Simulation summary

Crystal  Space group  Case  Theory  Remark  Result  experiment
Ba2MnNbO6  I4/mmm  for T = 300 K  r2SCAN+U  -  force from third-order IFCs as % of that from second-order IFCs at classical thermal displacements 15; four-phonon percentage of the total scattering rate of heat-carrying phonons 7; tunnelling contribution as a percentage of thermal conductivity 5  -
La3Mg3PtIn2  P-62m  -  r²SCAN  -  elastic stiffness constant C11 77.2 GPa; elastic stiffness constant C12 32.0 GPa; elastic stiffness constant C13 47.6 GPa; elastic stiffness constant C33 73.5 GPa; elastic stiffness constant C44 35.8 GPa  -
RbK(OH)Br  P21/m  -  HSE06  -  calculated bandgap 5.12 eV  -
Sr2Pd4GeBi3  P-4m2  -  r²SCAN  -  calculated bandgap 0.00 eV  -
zircon-type hafnium silicate  -  Hf-site Pd (Pd_{Hf}), site fraction 1/8  LDA  -  calculated maximum bandgap in the neighbourhood of the Fermi energy 3.492 eV; calculated highest occupied to lowest unoccupied eigenvalue gap 0.799 eV  undoped HfSiO4 (amorphous): band gap 6.0 eV
Zr3(AsO4)4(O2)2  P-1  (1-11)-oriented surface, O termination above 2 O (out of 3 O), O (out of 3 O) and As  r²SCAN  -  sphere-integrated magnetic moment of the topmost oxygen atoms 0.00 Bohr magnetons  -
BaFeSi3  I4mm  -  r²SCAN  -  ΔE_f -0.10 eV per atom  -
Ca2MgIr4P3  P-4m2  -  r²SCAN  -  color coordinate L* 77; color coordinate a* -1; colour coordinate b* 2; C*_ab 2  -
BaLu2CoO5  Pnma  -  r2SCAN+U  -  modulus of the cobalt nuclear quadrupole coupling e²Qq/h 103 MHz; highest-frequency Co NQR line 21.4 MHz  -
Y2Pt3GaAl4  P-4m2  -  r²SCAN  -  ε_2^inter(3 eV) 9.0; ε_2^inter(5 eV) 8.1  -
europium iron garnet  Ia-3d  -  r2SCANh  -  orientation-averaged shear modulus G 76.9 GPa; isotropic Young's modulus 199 GPa; Poisson coefficient ν in the isotropic approximation 0.295; elastic stiffness coefficient c11 271 GPa; elastic stiffness coefficient c12 108 GPa; elastic stiffness coefficient c13 108 GPa  shear modulus 74.5 GPa (garnet, 298 K, Hill average of single-crystal stiffnesses), Young's modulus 192.6 GPa (garnet, 298 K, Hill average of single-crystal stiffnesses), Poisson's ratio 0.293 (garnet, 298 K, Hill average of single-crystal stiffnesses), C11 251 GPa (garnet), C12 107 GPa (garnet)
stannite Cu2CdGeTe4  -  -  r²SCAN  without LO-TO splitting  highest optical phonon frequency at Γ 222 cm-1  -
Cd2ZnO3  Imm2  (100) surface, ending in Cd2ZnO3 over Cd2ZnO3, from the bulk band edges  r²SCAN  -  VBM depth below vacuum 5.79 eV  -
film of tetragonal ZrO2(001) on cubic GeTe(100)  -  -  r2SCAN+rVV10 with HSE06 band edges  -  valence-band offset (ZrO2 minus GeTe) -4.57 eV; conduction-band offset (ZrO2 minus GeTe) 0.837 eV  -
Y8GeSb4Se3  R-3m  -  r2SCAN+rVV10  -  volume per atom 26.8 A^3/atom  -
Ba11P10  I4/mmm  -  r2SCAN+rVV10  -  5p orbital population per Ba atom (occupied states) 6.0; mean energy of the filled barium 5p states measured from the Fermi level -13.74 eV; 3p orbital population per P atom (occupied states) 4.5; mean energy of the filled phosphorus 3p states measured from the Fermi level -2.13 eV  -
Nd3Ni2Sn7  Cmmm  (010) surface, ending in 2 Sn over Ni  r²SCAN  -  E_vac − E_F 4.75 eV  -
baddeleyite (zirconia)  -  Zr-site Mg neighboring Zr-site Y (Mg_{Zr}–Y_{Zr})  HSE06  the host may rearrange around Mg_Zr–Y_Zr(+1); the host may rearrange around Mg_Zr(+1)  binding energy of the complex (Mg_{Zr}^{+1} + Y_{Zr}^{0} -> (Mg_{Zr}–Y_{Zr})^{+1}, positive if bound) 0.87 eV  -
SrLaMnTaO6  Pc  -  HSE06  -  net magnetic moment μ 0.00 μB per atom  -
Cu2GaAl2  P-3m1  -  r²SCAN  -  ΔE_f -0.14 eV per atom  -
Mg2FeAsO6  R3  -  r2SCAN+U  -  magnesium phonon band centre 342 cm-1; iron phonon band centre 249 cm-1; arsenic phonon band centre 306 cm-1; oxygen phonon band centre 475 cm-1  -
Ti3CO  C2/c  -  r²SCAN  -  ε_2^inter(3 eV) 10; ε_2^inter(5 eV) 7.3  -
MgHg  Pm-3m  -  the Boltzmann equation for a metal (r2SCAN, scaled by Ziman's formula, with PBEsol's spin-orbit correction)  -  electron-phonon resistivity at 77 K in the Ziman approximation 2.24 micro-ohm cm  -
ordered TiRhSb0.5As0.5  Pm  Ti vacancy (V_{Ti}), 1b (0.63 0.5 0.88), allowed μ_i giving the lowest defect E_form  r2SCAN with HSE06 band edges  further charges may be stable  formation energy at the VBM for charge state -4 4.24 eV  -